Calculated properties

[r2SCAN meta-GGA] Gd3SbO7 (Cmcm): hole effective mass along [100] = 0.87 m0, hole effective mass along b = 3.5 m0, hole effective mass along [001] = 4.5 m0
[r2SCAN meta-GGA] KScS₂ (R3̄m): ab-plane hole mass = 0.52 m0, hole effective mass along [001] = 4.7 m0
[r2SCAN+rVV10] PbIrCl₆ (P1̄): hole effective mass at 22° from [11̄1] = 1.3 m0, hole effective mass at 14° from [111̄] = 1.6 m0, hole effective mass at 26° from the b axis = 14 m0
[r2SCAN+rVV10] Tl3Sm2TbS6 (C2/m): effective mass of holes along c* = 0.21 m0, hole effective mass along b = 0.55 m0, hole effective mass along [100] = 0.55 m0
[r2SCAN meta-GGA] IrGa₃ (P4₂/mnm): ab-plane hole mass = 2.3 m0, hole effective mass along [001] = 0.34 m0
[r2SCAN+rVV10] Rb₃BeCl₅ (I4/mcm): ab-plane hole mass = 4.1 m0, hole effective mass along [001] = 2.7 m0
[r2SCAN+U] LaFeTeO₆ (P3̄1c): ab-plane hole mass = 6.6 m0, hole effective mass along [001] = 7.6 m0
[r2SCAN+rVV10] C2H8Cl2N4NiS2 (Cc): hole effective mass along b = 3.2 m0, hole effective mass along [100] = 3.7 m0